Within r²SCAN, AgAu$_{3}$ [I4/mmm] is found to have an interband ε$_{2}$ averaged over 800–2500 nm of 17.
Within HSE06, Ca$_{2}$Pb$_{2}$AsP [P4mm] is found to have a calculated energy gap of 0.0 eV.
InVO$_{4}$(011) [Cmcm]/RbDyO$_{2}$(0001) [R$\bar{3}$m] was studied in r2SCAN+rVV10, where its work per unit area to separate the interface into two free surfaces equals 0.41 J/m^2, its closest atomic contact across the interface equals 2.85 Å and its interfacial dipole equals 4.01 eV.
FeRhSi [P4/nmm] was studied in r²SCAN, where its bulk modulus equals 212 GPa.
LiScPdGe [F-43m] was studied in r²SCAN, where its average electron effective mass equals 0.70 m₀.
Within r2SCAN with HSE06 band edges, a tungsten-on-vanadium antisite in V$_{2}$WO$_{8}$ [Cm] (2a site at x = 0.38, y = 0, z = 0.21, growth conditions giving the lowest defect formation energy) (remark: further charges may be stable) is found to have a defect formation energy of the +1 charge state for E$_{F}$ at the valence band edge of -2.33 eV.
Within r²SCAN, Sr$_{2}$Mn$_{2}$O$_{4}$Se [Pnma] is found to have a bulk modulus of 76 GPa.
La$_{2}$Cr$_{2}$Ge$_{2}$N [C2/m] was studied in r²SCAN, where its V$_{zz}$(La) equals -4.93 ×10²¹ V/m², its (V$_{xx}$ − V$_{yy}$)/V$_{zz}$ at the La site equals 0.70, its abs(C$_{Q}$) for La equals 24.5 MHz, its maximum lanthanum nuclear quadrupole resonance (NQR) frequency equals 4.99 MHz, its V$_{zz}$(Cr) equals -3.41 ×10²¹ V/m² and its (V$_{xx}$ − V$_{yy}$)/V$_{zz}$ at the Cr site equals 0.52.
GaSCl [Pmn2$_{1}$] (calculated at 300 K) was studied in r2SCAN+rVV10, where its κ$_{L}$ along a equals 6.7 W/mK, its b-axis lattice thermal conductivity equals 0.77 W/mK and its κ$_{ph}$ ∥ c equals 2.4 W/mK.
Electrons in Ca2PN3 [Cmce] was studied in r2SCAN+SOC, where its maximum PF/τ at 300 K with a Seebeck coefficient of at least 100 μV/K in magnitude equals 6.6 ×10¹⁰ W/(m K² s).
TaSeS [R3m] (30% unlike-species pairs, R3m ordering) was studied in rev-vdW-DF2, where its N(E) within ~0.4 eV of E$_{F}$ equals 0.652 states/eV per atom and its total energy with respect to the R3m configuration with 15% unlike-atom pairs equals -1.511 meV per atom.
CrB$_{4}$(001) [Pnnm]/Ru(0001) [P6$_{3}$/mmc] was studied in r2SCAN+rVV10, where its work per unit area to separate the interface into two free surfaces equals 5.53 J/m^2, its closest atomic contact across the interface equals 2.17 Å and its junction contact potential equals -0.262 eV.
Europium replacing silver in α-AgSbS$_{2}$ [C2/c] (on the 4e position, fractional coordinates 0, 0.49, 0.25) was studied in r2SCAN with HSE06 band edges (remark: further charges may be stable), where its E$_{ZPL}$ (hole capture, initial charge 0) equals 1.71 eV, its relaxation energy for hole capture in charge state 0 equals 0.47 eV, its average phonon energy for hole capture in charge state 0 equals 15 meV, its lower bound on the Huang–Rhys factor S for hole capture in charge state 0 equals 32.4, its crossing-point barrier for nonradiative multiphonon hole capture by the center in charge state 0 equals 0.82 eV and its PL peak position for radiative hole capture by the 0 charge state equals 1.24 eV.
Ag(001) on TiO2-terminated SrTiO$_{3}$(001) was studied in r2SCAN+rVV10 with HSE06 band edges, where its electron barrier height equals 0.210 eV.
Within r²SCAN, Zn$_{3}$FeCr$_{8}$S$_{16}$ [R3m] is found to have a m$_{e}$* (∥ ab) of 5.1 m₀ and an electron effective mass along c of 7.2 m₀.
Ti4N [Pm-3m] was studied in WC, where its N(E) within ~0.2 eV of E$_{F}$ equals 0.975 states/eV per atom.
MgNbO3F [C2/m] was studied in r²SCAN, where its bulk modulus −V(∂P/∂V) equals 119 GPa.
An aluminum-on-mercury antisite in defect chalcopyrite HgAl$_{2}$Se$_{4}$ (in the growth regime where the defect forms most readily) was studied in r2SCAN with HSE06 band edges (remark: further charges may be stable), where its defect formation energy of the +1 charge state for E$_{F}$ at the valence band edge equals -1.51 eV.
Sc$_{8}$GaSn$_{2}$ [C2/m] was studied in r²SCAN, where its Drude plasma energy ħΩ_p equals 1.58 eV, its root-mean-square Fermi velocity equals 1.60 ×10⁵ m/s, its interconnect figure of merit ρλ equals 34.9 ×10⁻¹⁶ Ω m², its plasma frequency along the direction where it is lowest equals 1.38 eV, its maximum plasma energy ħω_p equals 1.76 eV and its electrical resistivity times electron mean free path (ρ·λ) for transport along the best axis equals 28.7 ×10⁻¹⁶ Ω m².
YInAl [P$\bar{6}$m2] was studied in r²SCAN, where its interband ε$_{2}$ averaged over 800–2500 nm equals 24.
Within r2SCAN+U, Ca$_{8}$Mn$_{5}$Ti$_{3}$O$_{23}$ [Pmm2] is found to have a calculated full band gap of the gapped spin channel of 2.45 eV.
Holes in CdSe [Fm$\bar{3}$m] was studied in HSE06+SOC, where its Seebeck coefficient at 900 K and a carrier concentration of 1e+18 cm⁻³ equals -22 μV K⁻¹, its Seebeck coefficient at 900 K and a carrier concentration of 1e+19 cm⁻³ equals 20 μV K⁻¹, its Seebeck coefficient at 900 K and a carrier concentration of 1e+20 cm⁻³ equals 289 μV K⁻¹ and its Seebeck coefficient at 900 K and a carrier concentration of 1e+21 cm⁻³ equals 215 μV K⁻¹.
Within r²SCAN, olivine Mg$_{2}$GeO$_{4}$ is found to have a thermal pressure coefficient along the a axis at 300 K of 3.4 MPa/K, a ∂P$_{b}$/∂T at constant strain at 300 K of 3.3 MPa/K and a thermal pressure coefficient along the c axis at 300 K of 3.5 MPa/K.
the Ba$_{3}$NiTa$_{2}$O$_{9}$(0001) surface [P$\bar{3}$m1] (outermost layer a half layer of Ni, subsurface Ba, from the bulk band edges) was studied in HSE06, where its E$_{vac}$ − E$_{VBM}$ equals 5.3 eV.
Within PBEsol+DMFT, the GdMn$_{2}$Si$_{2}$(100) surface [I4/mmm] (5.8 Å thin film) is found to have a largest lasting magnetic moment of any d shell in the paramagnetic regime of 2.879 Bohr magnetons and an instantaneous d-shell moment (maximum over sites) of 3.166 Bohr magnetons.
Within r2SCAN+rVV10 with HSE06 band edges, Bi$_{2}$O$_{3}$(10$\bar{1}$) [P2$_{1}$/c] with a ZnSb(100) [Pbca] overlayer is found to have a valence-band edge of the film above that of the substrate of 1.74 eV.
germanium tantalum titanium oxide glass (Ge$_{0.63}$Ta$_{0.32}$Ti$_{0.05}$O$_{2.16}$) was studied in r²SCAN (remark: a learned potential made the glass), where its low-frequency dielectric constant equals 9.273.
LiTl$_{2}$AlF$_{6}$ [Fm$\bar{3}$m] was studied in r2SCAN+SOC, where its spin splitting of the valence band equals 0.00 meV, its VB spin-splitting coefficient α equals 0.00 eV Å, its conduction-band spin splitting equals 0.00 meV and its conduction-band spin-splitting constant α equals 0.00 eV Å.
A calcium-site vacancy in Ca$_{2}$MgO$_{3}$ [P$\bar{3}$m1] was studied in HSE06, where its double acceptor level (1-/2-) above E$_{v}$ equals 0.94 eV and its double acceptor level (1-/2-) below E$_{c}$ equals 4.79 eV.
Within HSE06, Cs$_{2}$ZnSiS$_{4}$ [Fddd] is found to have a calculated minimum direct band gap of 4.52 eV and a calculated band-gap energy (incl. SOC) of 4.45 eV.
Within r2SCAN+rVV10 with HSE06 band edges, GaSb(110) [F$\bar{4}$3m] with an Ag$_{2}$O$_{3}$(010) [Fdd2] overlayer is found to have a valence-band edge of the film above that of the substrate of -1.33 eV and a conduction-band edge of the film above that of the substrate of -0.241 eV.
Within r²SCAN, CaPt$_{5}$Sb [R$\bar{3}$] is found to have a number of 5d electrons per platinum atom in filled states of 9.1, a DOS-weighted average of E − E$_{F}$ over occupied Pt 5d states of -3.24 eV, a number of 5s electrons per antimony atom in filled states of 1.7, a DOS-weighted average of E − E$_{F}$ over occupied Sb 5s states of -10.12 eV, a number of 5p electrons per antimony atom in filled states of 3.2 and a DOS-weighted average of E − E$_{F}$ over occupied Sb 5p states of -4.73 eV.